First-principles data

With DFT (PBE), we obtain for Fe5CoSe6 (P-3m1) a unit cell volume (12 atoms) of 190.8 Å³.
With DFT (PBEsol), we obtain for Ta4CoNi (F222) a conventional cell volume of 363.0 Å³ and a number of formula units Z of 4.
With WC, we obtain for CsInO2 (R-3m) a unit cell volume (hexagonal axes) of 199.1 Å³ and a number of atoms in the cell of 12.
Calculations on C18H16N4O2 (P-1) with HSE06+D3(BJ) yield a unit-cell volume of 365.3 Å³, a number of formula units Z of 1 and a volume per atom of 9.133 Å³.
With MACE-MPA-0 (machine-learned potential), we obtain for Mg2C (Fm-3m) a cell volume of 162.5 Å³, a number of formula units Z of 4 and a volume per atom of 13.54 Å³.
With r2SCAN+rVV10, we obtain for SrUI6 (C2/c) a unit cell volume (Z = 4) of 1471 Å³ and a volume per atom of 45.97 Å³.
Calculations on HfPt2S4Se2 (P-3m1) with BEEF-vdW (remark: doubtful: it relaxed to a cell whose proportions differ from the given one's by over 8%) yield a conventional cell volume (9 atoms) of 213.4 Å³.
With r2SCAN+rVV10, we obtain for In4Te7Se3 (Pm) a cell volume (14 atoms) of 451.4 Å³.
Calculations on TlOBr (R-3m) with r2SCAN+rVV10 yield a unit cell volume (hexagonal axes) of 367.2 Å³ and a number of atoms in the cell of 18.
Calculations on TaW3Ag (Cm) with EAM (force field) yield a volume of the unit cell (Z = 2) of 169.5 Å³.
With SevenNet-l3i5 (machine-learned potential), we obtain for Cd2OS (Pnma) a cell volume V (Z = 4) of 320.3 Å³.
With r2SCAN+rVV10, we obtain for CuNb2S4 (P3m1) a unit cell volume of 124.2 Å³ and a number of atoms in the cell of 7.